Calculated properties

r2SCAN+rVV10 gives monoclinic Cs2KPaS4 [P2/m, No. 10] a formation energy of -1.71 eV per atom.